First-principles data

| Compound | Space group | System | Theory | Remark | Result |
|---|---|---|---|---|---|
| YNi2Sn2 | I4/mmm | - | r2SCAN | - | energy of formation -0.44 eV/atom |
| rubidium nickel arsenide Rb2NiAs2 | I4/m, no. 87 | - | r2SCAN | - | energy of formation -0.41 eV/atom |
| intermetallic AuIn2 | Fm-3m, no. 225 | - | PBE | - | density of states within about 0.2 eV of the Fermi level 0.346 states/eV per atom; mean Fermi velocity 11.43 10⁵ m/s |
| MnSiB | Pnma, no. 62 | - | r2SCAN | - | density 5.47 g/cm³; energy above competing phases 136 meV/atom; cohesive energy 4.87 eV/atom; states at Fermi level 0.05 per eV per atom |
| titanium niobium carbide TiNbC2 | I41/amd, no. 141 | - | PET-OMAD-S (machine-learned potential) | - | energy of formation -0.82 eV/atom |
| LaMnSiN3 | C2/m, no. 12 | - | r2SCAN | - | calculated band gap 1.30 eV |
| cesium silver palladium chloride Cs2AgPdCl5 | P4/mmm, no. 123 | - | r2SCAN | - | density 4.04 g/cm³; energy above competing phases -13 meV/atom; cohesive energy 3.09 eV/atom |
| tungsten molybdenum silicide WMoSi4 | P4/mmm, no. 123 | - | r2SCAN | - | density 8.11 g/cm³; energy above competing phases -1 meV/atom; states at Fermi level 0.067 per eV per atom |
| intermetallic NaCaBi | P4/nmm, no. 129 | - | r2SCAN+rVV10 | - | volume 30.3 Å³/atom |
| indium tin iodide InSn2I5 | I4/mcm, no. 140 | - | r2SCAN+rVV10 | - | calculated Kane energy of the transition across the least direct gap 0.00 eV |
| strontium iron titanium oxide Sr2FeTiO6 | R-3m, no. 166 | - | r2SCAN+U | - | density 5.30 g/cm³; energy above competing phases 28 meV/atom |
| Nb4Ir7Si6 | Im-3m | no spin | PBE | - | energy of formation -0.57 eV/atom |
| TiWPtCu | P4mm | - | PBEsol | - | volume 14.5 Å³/atom |
| lanthanum iron titanium sulfide La2FeTiS6 | Fm-3m, no. 225 | - | LDA | doubtful | density of states within about 0.2 eV of the Fermi level 0.294 states/eV per atom |
| intermetallic SrAl4 | I4/mmm, no. 139 | - | r2SCAN | - | lowest optical phonon at the zone centre (negative if imaginary) 70.01 cm⁻¹; resistivity from phonons at 300 K (in the basal plane) 16.71 μΩ cm; resistivity from phonons at 300 K (along c) 60.48 μΩ cm; electron-phonon coupling constant λ 0.358; electrons' mean free path at 300 K 10.88 nm |
| lanthanum silver antimonide LaAgSb2 | P4/nmm, no. 129 | - | PBEsol | - | energy of formation -0.78 eV/atom |